Calculated properties

r2SCAN with HSE06 band edges gives a Li atom occupying a Mg lattice site in Mg2Ti3O8 (P63mc, #186) (site 2b at 1/3 2/3 0, in the growth that favours it most) a defect formation energy with E_F halfway between the VBM and CBM of 0.43 eV.
r2SCAN+rVV10 with HSE06 band edges gives antisite Zn on the Be sublattice in Zn3BeTe4 (I-42m, #121) (in the growth that favours it most) a defect formation energy with E_F halfway between the VBM and CBM of 0.04 eV.
r2SCAN with HSE06 band edges predicts that interstitial H in Mg2SiO4 (Fd-3m) (in the growth that favours it most) has a defect formation energy with E_F halfway between the VBM and CBM of 1.94 eV.
r2SCAN+rVV10 with HSE06 band edges gives a Sn atom occupying an As lattice site in In3AsSe6 (P-1, #2) (in the growth that favours it most) a defect formation energy with E_F halfway between the VBM and CBM of 0.45 eV.
r2SCAN+rVV10 with HSE06 band edges predicts that Zr on Pa's site in RbPaS3 (Pm-3m) (in the growth that favours it most) (remark: further charges may be stable) has a defect formation energy with E_F halfway between the VBM and CBM of 0.14 eV.
r2SCAN with HSE06 band edges predicts that antisite Si on the S sublattice in HP3-SiS2 (in the growth that favours it most) (remark: further charges may be stable) has a defect formation energy with E_F halfway between the VBM and CBM of 2.64 eV.
r2SCAN+rVV10 with HSE06 band edges gives a P atom occupying a Mo lattice site in 2H-MoS2 (in the growth that favours it most) a defect formation energy with E_F halfway between the VBM and CBM of 2.80 eV.
r2SCAN with HSE06 band edges gives interstitial Lu in Lu5GaS9 (P-1) (in the growth that favours it most) (remark: further charges may be stable) a defect formation energy with E_F halfway between the VBM and CBM of 0.59 eV.